First-principles data

Crystal, Space group, Functional, Remark, Result
W2O5 (ditungsten pentoxide), Cmmm, r2SCAN+U, -, DOS at the Fermi level 0.12 per eV per atom; band-structure Sommerfeld coefficient γ_band 1.89 mJ/(mol K²); mass density 7.94 g/cc; density of states at the Fermi energy including spin-orbit interaction 0.12 per eV per atom
glassy B17Si9Zr74, -, DFT-r2SCAN, a learned potential made the glass, DOS at the Fermi level 0.84 per eV per atom; bare Sommerfeld coefficient 2.4 ×10⁻⁴ k_B/K per atom
glassy Ni0.5B0.3W0.2, -, DFT-r2SCAN, a learned potential made the glass, DOS at the Fermi level 0.57 per eV per atom; bare Sommerfeld coefficient 1.6 ×10⁻⁴ k_B/K per atom
glassy Cu70Si12Zr18, -, DFT-r2SCAN, a learned potential made the glass, DOS at the Fermi level 0.45 per eV per atom; bare Sommerfeld coefficient 1.3 ×10⁻⁴ k_B/K per atom
W0.5B0.4Ir0.1 glass, -, DFT-r2SCAN, a learned potential made the glass, DOS at the Fermi level 0.41 per eV per atom; bare Sommerfeld coefficient 1.18 ×10⁻⁴ k_B/K per atom
glassy Ti33Zr67, -, DFT-r2SCAN, a learned potential made the glass; some cells are partly ordered, DOS at the Fermi level 1.2 per eV per atom; bare Sommerfeld coefficient 3.5 ×10⁻⁴ k_B/K per atom
DyNpPo4, Imm2, r2SCAN+rVV10, 4f levels left out, DOS at the Fermi level 0.40 per eV per atom; band-structure Sommerfeld coefficient γ_band 5.64 mJ/(mol K²); mass density 10.24 g/cc; net magnetic moment excluding 4f moments 3.69 μB per formula unit; density of states at the Fermi energy including spin-orbit interaction 0.56 per eV per atom
TbCo4B (terbium cobalt boride), P6/mmm, DFT-r2SCAN, -, DOS at the Fermi level 0.55 per eV per atom; band-structure Sommerfeld coefficient γ_band 7.80 mJ/(mol K²); mass density 9.13 g/cc; net magnetic moment excluding 4f moments 4.44 μB per formula unit
Al19N31Zr50 glass, -, DFT-r2SCAN, a learned potential made the glass, DOS at the Fermi level 0.42 per eV per atom; bare Sommerfeld coefficient 1.19 ×10⁻⁴ k_B/K per atom
amorphous Ni50Ti50, -, DFT-r2SCAN, a learned potential made the glass, DOS at the Fermi level 0.87 per eV per atom; bare Sommerfeld coefficient 2.5 ×10⁻⁴ k_B/K per atom
glassy Mo58Nb12P14Ti16, -, DFT-r2SCAN, a learned potential made the glass, DOS at the Fermi level 0.74 per eV per atom; bare Sommerfeld coefficient 2.0 ×10⁻⁴ k_B/K per atom
glassy Cu33Ti28Zr39, -, DFT-r2SCAN, a learned potential made the glass; some cells are partly ordered, DOS at the Fermi level 1 per eV per atom; bare Sommerfeld coefficient 2.9 ×10⁻⁴ k_B/K per atom